Crystal; Space group; Method; Result
LaRuZn4; F-43m; PBEsol; cell volume V (Z = 4) 390.6 Å³
In2PAs; P213; PET-OMat-S (machine-learned potential); cell volume V (16 atoms) 408.6 Å³
NbW8; I4/mmm; PBEsol; "cell volume V 285.4 Å³; number of atoms in the cell 18"
Cs2GeF6; Fm-3m; HSE06; cell volume V (36 atoms) 760.7 Å³
Ga5PAs3Sb; Cm; PBE+D3(BJ); "cell volume V 472.9 Å³; number of formula units Z 2"
FeNi5; P-62m; MEAM (force field); cell volume V (Z = 1) 66.99 Å³
Ba4AsSe2Br; P2/m; HSE06; "cell volume V 299.2 Å³; number of formula units Z 1; volume per atom 37.40 Å³"
CdGaBO4; I-4; r²SCAN; "cell volume V 164.2 Å³; number of formula units Z 2"
cubic CsPbBr3; Pm-3m; PBEsol; "cell volume V (Z = 1) 204.1 Å³; volume per atom 40.81 Å³"
GeSi2N4; P63/m; r²SCAN; cell volume V (Z = 6) 462.4 Å³
BaPtGe2; R-3m; r²SCAN; "cell volume V (hexagonal axes) 283.8 Å³; number of formula units Z 3"
FeSeS; Pca21; r²SCAN; cell volume V (12 atoms) 174.7 Å³
ScInN2; P4/mmm; SevenNet-l3i5+D3(BJ) (machine-learned potential); "cell volume V 47.98 Å³; number of formula units Z 1"
TaNbSb2; Imm2; PBEsol; cell volume V (8 atoms) 167.8 Å³
Ta5Bi; Cmmm; PBEsol; "cell volume V 222.9 Å³; number of formula units Z 2"
Ba2YBiO6; R-3; r²SCANh; "cell volume V (hexagonal axes) 471.6 Å³; number of formula units Z 3; volume per atom 15.72 Å³"
CsKO; P4/nmm; r²SCAN; "cell volume V (6 atoms) 146.2 Å³; volume per atom 24.37 Å³"
InGaCl6; P312; r²SCAN+rVV10; cell volume V (8 atoms) 198.2 Å³
NiAs-type nickel selenide; -; r²SCAN+rVV10; "cell volume V 60.18 Å³; number of formula units Z 2"
CsTmMnBr6; P312; r²SCAN+U+rVV10; "cell volume V (9 atoms) 342.7 Å³; volume per atom 38.08 Å³"
PdPt2Co3O6; C2/m; PBEsol; "cell volume V 241.9 Å³; number of atoms in the cell 24"
Ti3MoSe4Te4; P3m1; rev-vdW-DF2; "cell volume V 287.8 Å³; number of atoms in the cell 12; volume per atom 23.98 Å³"
Eu2PtAsCl; R3m; r²SCAN; "cell volume V (hexagonal axes) 374.7 Å³; number of formula units Z 3"
KBaFeO3; Cmce; r²SCAN+U; cell volume V (Z = 8) 860.2 Å³
LiYbTe2; P4/mmm; r²SCAN; "cell volume V 110.0 Å³; number of atoms in the cell 4; volume per atom 27.49 Å³"
LaPt; P63/mmc; LDA; cell volume V (Z = 2) 100.2 Å³
ZrMnAl; Imma; r²SCAN; "cell volume V 208.7 Å³; number of formula units Z 4"
orthorhombic perovskite sodium tantalate; Pnma; r²SCAN; "cell volume V 234.6 Å³; number of formula units Z 4"
Ru2RhAl3; P-3m1; SevenNet-l3i5 (machine-learned potential); "cell volume V 80.97 Å³; number of formula units Z 1; volume per atom 13.49 Å³"
W2SiGe; P2/m; r²SCAN; "cell volume V 59.72 Å³; number of formula units Z 1; volume per atom 14.93 Å³"
wurtzite magnesium telluride; -; PBE; "cell volume V 137.9 Å³; number of atoms in the cell 4"
scheelite-type calcium tungstate; -; r²SCANh; cell volume V (24 atoms) 312.6 Å³